Computed values

crystal, symmetry, method, result
Ti4CoCu3, I4mm, r2SCAN+rVV10, conventional cell volume (Z = 2) 219.3 Å³
InTe, R3m, PBE+D3(BJ), cell volume (hexagonal axes) 422.1 Å³; number of atoms in the cell 12; volume per atom 35.17 Å³